AsBa<sub>4</sub>BiBr<sub>2</sub> (space group No. 10) | r2SCAN | r2SCAN E$_{g}$ w/o SOC 0.97 eV
La2ZrN2Se2 (space group I4/mmm) | r2SCAN | r2SCAN E$_{g}$ w/o SOC 0.99 eV
Rb4SrU3O12 (space group Im-3m) | r2SCAN | r2SCAN E$_{g}$ w/o SOC 2.28 eV
C$_{20}$H$_{14}$N$_{2}$O$_{2}$ (space group P2$_{1}$/c, No. 14) | r2SCAN | r2SCAN E$_{g}$ w/o SOC 1.65 eV
KBS$_{4}$O$_{14}$ (space group Cc, No. 9) | r2SCAN | r2SCAN E$_{g}$ w/o SOC 6.59 eV
MgCa$_{4}$Te$_{5}$ (space group R-3m, No. 166) | r2SCAN | r2SCAN E$_{g}$ w/o SOC 1.94 eV
C$_{12}$H$_{12}$CoS (space group C2, No. 5) | r2SCAN | r2SCAN E$_{g}$ w/o SOC 1.32 eV
Na2PbTeSe (space group Cmcm) | r2SCAN | r2SCAN E$_{g}$ w/o SOC 0.79 eV
BaSr3O4 (space group Pm-3m) | r2SCAN | r2SCAN E$_{g}$ w/o SOC 2.93 eV
C$_{16}$H$_{12}$CdN$_{6}$S$_{4}$ (space group P2$_{1}$/c, No. 14) | r2SCAN | r2SCAN E$_{g}$ w/o SOC 1.39 eV
MoW$_{2}$Te$_{2}$Se$_{4}$ (space group P3m1, No. 156) | r2SCAN | r2SCAN E$_{g}$ w/o SOC 0.50 eV
C6H12CaN4O9S2 (space group P-1) | r2SCAN | r2SCAN E$_{g}$ w/o SOC 4.98 eV